Simulation summary

Ba2GeTe2S2 (P21/m) by r²SCAN+rVV10 → conventional cell volume (Z = 2) 445.6 Å³
Sc<sub>2</sub>AgAu (P4/mmm) by r2SCAN → conventional cell volume 78.28 Å³, number of formula units Z 1
V<sub>2</sub>MoGe<sub>2</sub> (P4/mbm) by TM → conventional cell volume 141.9 Å³, number of atoms in the cell 10, volume per atom 14.19 Å³
Kr (Fm-3m) by r²SCAN+rVV10 → conventional cell volume 172.4 Å³, number of atoms in the cell 4, volume per atom 43.11 Å³
perovskite Ti<sub>3</sub>AlC by LDA → conventional cell volume 69.50 Å³, number of formula units Z 1
BaSrHf2O6 (P4/mmm) by LDA → conventional cell volume (10 atoms) 137.7 Å³, volume per atom 13.77 Å³
RuNiCu<sub>2</sub>Al<sub>4</sub> (Pmmm) by BEEF-vdW → conventional cell volume (Z = 1) 105.3 Å³
Tl<sub>2</sub>AlF<sub>5</sub> (P4/mmm) by r2SCAN → conventional cell volume 145.4 Å³, number of formula units Z 1
Ba2As2O7 (P-1) by r2SCAN → conventional cell volume (44 atoms) 732.2 Å³, volume per atom 16.64 Å³
SrAg<sub>2</sub>SiS<sub>4</sub> (I222) by PET-MAD-S 1.6+D3(BJ) (machine-learned potential) → conventional cell volume 341.9 Å³, number of formula units Z 2, volume per atom 21.37 Å³
orthorhombic PdS<sub>2</sub> by r²SCAN+D3 → conventional cell volume 228.4 Å³, number of formula units Z 4
InGaNAs (P3m1) by PBE → conventional cell volume 78.82 Å³, number of atoms in the cell 4, volume per atom 19.71 Å³
Na<sub>2</sub>HgCl<sub>2</sub>Br<sub>2</sub> (C2) by PBEsol → conventional cell volume 390.3 Å³, number of formula units Z 2
PdReS4 (Imma) by PBEsol → conventional cell volume 458.9 Å³, number of atoms in the cell 24
YZrPtPd (F-43m) by BLYP → conventional cell volume (Z = 4) 333.0 Å³
MgZn<sub>2</sub>Se<sub>3</sub> (Cm) by optB88-vdW → conventional cell volume 587.6 Å³, number of atoms in the cell 24